Al3Li3S2Se4 in Pna21, orthorhombic by r²SCANh => unit cell volume 1057 Å³, number of formula units Z 4